According to DFT-HSE06, MnMoO6Sr2 (#14) has a calculated least direct gap of 2.16 eV.
According to DFT-r2SCAN, BaNNbO2 (#99) (at 600 K) has a frequency below which heat is carried in 100 nm grains (50%) of 123 cm-1 and a frequency below which heat is carried in 100 nm grains (90%) of 540 cm-1.
At the DFT-HSE06 level, CaGaLiMg (#216) shows a calculated band gap of 0.00 eV.
At the r2SCAN+rVV10 level, In2HfI6 (R-3) shows a calculated band gap of 1.98 eV.
According to DFT-r2SCAN, Cu5AgAl2 (Pbam) has an absorption of a small sphere in water (400 to 700 nm) of 24 μm²/μm³ and an absorption of a small sphere in water (700 to 1350 nm) of 0.86 μm²/μm³.
At the DFT-HSE06 level, NbW5Mo (Fmm2) (-2% biaxial strain in the (010) plane) shows a calculated band gap of 0.00 eV.
According to r2SCAN+rVV10, I-Cu2S4W (at 300 K) has a lattice thermal conductivity of 7.2 W/(m K), an isotopically pure lattice thermal conductivity of 7.3 W/(m K), a lattice thermal conductivity in 100 nm grains of 4.5 W/(m K), a lattice thermal diffusivity of 4.1 mm²/s, an isochoric heat capacity of 1.75 MJ/(m³ K) and a heat capacity weighted anharmonic linewidth percent of frequency of 1.5.
At the DFT-HSE06 level, hanawaltite (Cl2Hg7O3) (-1% biaxial strain in the (001) plane) shows a longest distance from O to its first shell of neighbours of 2.349 Å and a strain normal to the (001) plane of 1.642 %.
According to DFT-r2SCAN, Ir5Sc4Zn (#123) has a plasma frequency of 4.80 eV, a rms Fermi velocity of 7.78 ×10⁵ m/s, a resistivity times mean free path of 17.7 ×10⁻¹⁶ Ω m², a lowest plasma frequency of 4.75 eV, a highest plasma frequency of 4.89 eV and a resistivity times mean free path along best axis of 16.5 ×10⁻¹⁶ Ω m².
According to r2SCAN+rVV10, C15H12N2O (P21) has an energy above hull of 196 meV/atom, a cohesive energy of 5.26 eV/atom and a density of 1.41 g/cm³.
At the r2SCAN with HSE06 band edges level, Sb on Sn's site in Cu4CdZnSn2S8 (P-42m) (site 1d at 0.5 0.5 0) shows a transition level above valence band (+1/0) of 0.69 eV, a transition level below conduction band (+1/0) of 0.44 eV, a transition level above valence band (0/-1) of 1.06 eV and a transition level below conduction band (0/-1) of 0.08 eV.
According to DFT-PBEsol, CuGaNi2 (#119) has a lowest optical phonon at the zone centre (negative if imaginary) of 182.9 cm⁻¹, a resistivity from phonons at 300 K (in the basal plane) of 8.106 μΩ cm, a resistivity from phonons at 300 K (along c) of 4.972 μΩ cm, an electron-phonon coupling constant λ of 0.170 and an electrons' mean free path at 300 K of 13.11 nm.
According to DFT-r2SCAN, GaGeLaMg2 (#107) has a colour CIELAB (L*) of 77, a colour CIELAB (a*) of 2, a colour CIELAB (b*) of 0.00 and a colour CIELAB (C*) of 2.
At the DFT-PBEsol level, OTi6 (#162) (+2% biaxial strain in the (11-20) plane) shows a lowest optical phonon at the zone centre (negative if imaginary) of 137.3 cm⁻¹.
According to PET-OMAD-S (machine-learned potential), Cr3Si-type Mo3Si has a shear modulus (Hill average) of 136.8 GPa, a Young's modulus (Hill average) of 346.5 GPa, an elastic constant C11 of 486.6 GPa, an elastic constant C12 of 128.4 GPa, an elastic constant C44 of 114.1 GPa and a Poisson's ratio (Hill average) of 0.267. Experimentally, it has a Young's modulus of 294.2 GPa (293 K), a C11 of 505 GPa (single crystal, nanoindentation) and a C44 of 130 GPa (single crystal, nanoindentation).
According to r2SCAN + SOC, half-Heusler RuSbTa (remark: The undoped crystal's own electrons and holes change the coefficient by 10 μV/K or more up to 10¹⁹ per cm³ at 900 K, and the second set's often at heavier doping and lower temperature too. Those values hang on the gap, and on giving electrons and holes the same relaxation time. HSE06 gives these bands a gap of 1.27 eV) has a undoped conductivity over relaxation time (600 K) of 0.0037 ×10¹⁸ per Ω m s and a undoped conductivity over relaxation time (900 K) of 0.10 ×10¹⁸ per Ω m s.
At the DFT-r2SCAN level, CrH2 (#139) shows a highest mode slope of 13.4 cm-1/GPa, a highest mode Gruneisen parameter of 1.15 and a bulk modulus of 100 GPa.
At the DFT-r2SCAN level, Ag2GaMg (#225) shows a plasma frequency of 7.83 eV, a rms Fermi velocity of 13.8 ×10⁵ m/s and a resistivity times mean free path of 11.3 ×10⁻¹⁶ Ω m².
At the PBEsol+U level, Al2BaO8V2 (#147) (on the lattice of BaAl2Zr2O8) shows a magnetic moment of 0.15 μB/atom.
At the DFT-HSE06 level, a Te antisite on the Zn site in Se7TeZn8 (#216) (site 16e at 0.62 0.62 0.62) (remark: further charges may be stable) shows a transition level above valence band (+2/+1) of 0.21 eV, a transition level below conduction band (+2/+1) of 1.86 eV, a transition level above valence band (+1/0) of 0.61 eV, a transition level below conduction band (+1/0) of 1.47 eV, a transition level above valence band (0/-1) of 1.82 eV and a transition level below conduction band (0/-1) of 0.25 eV.
At the DFT-r2SCAN level, a-As18Sb15Ge11Se56 (remark: a learned potential made the glass) shows a static dielectric constant of 14.453.
According to DFT-HSE06, Ba3IrO6 (C2/m) has an electronic permittivity of 4.78, a refractive index of 2.19, a birefringence of 0.058, a reflectance below the gap of 0.138 and an electronic polarisability of 22.4 Å³ per formula unit.
According to r2SCAN with HSE06 band edges, a N interstitial in Ca3Ga2N4 (#15) (in the growth that favours it most) has a formation energy with Fermi level at valence band top (charge +3) of 1.89 eV, a formation energy with Fermi level at valence band top (charge +2) of 1.80 eV, a formation energy with Fermi level at valence band top (charge 0) of 2.78 eV, a formation energy with Fermi level at valence band top (charge -2) of 8.17 eV and a formation energy with Fermi level at valence band top (charge -3) of 11.59 eV.
At the DFT-HSE06 level, ScHfN (P-6m2) shows a bulk modulus of 138 GPa.